Simulation summary

r2SCAN gives Y2Ge3 [P-1, #2] a volume of the unit cell (Z = 4) of 432.6 Å³. r2SCAN+rVV10 predicts that BiCdO2Br [I4mm, #107] has a unit-cell volume (Z = 2) of 187.9 Å³. PBE+D3(BJ) predicts that 2H-VS2 has a volume of the conventional unit cell of 98.90 Å³ and a number of atoms in the cell of 6. r2SCAN+rVV10 gives Cs3CeEr3Se8 [R-3m, #166] a unit cell volume (hexagonal axes, 45 atoms) of 1498 Å³. SG4 predicts that In5AlAs3PSb2 [Pm, #6] has a cell volume (Z = 1) of 345.2 Å³. MACE-MPA-0 (machine-learned potential) predicts that ordered ScSe0.5S0.5 [R-3m, #166] has a cell volume V (hexagonal axes, 12 atoms) of 228.7 Å³. r2SCAN gives CsScSSe [R3m, #160] a volume of the conventional unit cell (hexagonal axes) of 332.5 Å³ and a number of atoms in the cell of 12. MACE-MPA-0 (machine-learned potential) predicts that CaGa2As2O7 [R32, #155] has a unit-cell volume (hexagonal axes) of 577.7 Å³, a number of atoms in the cell of 36 and a volume per atom of 16.05 Å³. HSE06 gives CrS [P63/mmc] (remark: not the ground state) a unit cell volume (Z = 2) of 66.80 Å³. r2SCAN+rVV10+SOC gives TaIr3Al2 [P63/mmc] a cell volume V of 177.7 Å³ and a number of atoms in the cell of 12. SevenNet-l3i5 (machine-learned potential) predicts that SnWO5 [Cm] has a unit cell volume (Z = 6) of 561.1 Å³. r2SCAN gives Pb2NbZrO6 [Fm-3m, #225] a cell volume V (Z = 4) of 555.3 Å³. PET-OMat-S (machine-learned potential) gives Mg2GeO4 [Imma, #74] a cell volume of 300.7 Å³, a number of formula units Z of 4 and a volume per atom of 10.74 Å³. r2SCAN+SOC gives Ga13CN [R3m, #160] a conventional cell volume (hexagonal axes, Z = 3) of 861.7 Å³. SevenNet-l3i5 (machine-learned potential) gives HfZr3S8 [Cmmm, #65] (remark: doubtful: it relaxed to a cell whose proportions differ from the given one's by over 8%) a cell volume V of 490.0 Å³ and a number of formula units Z of 2. r2SCAN+rVV10 gives BaGe2As2 [P42mc] a conventional cell volume (20 atoms) of 529.4 Å³.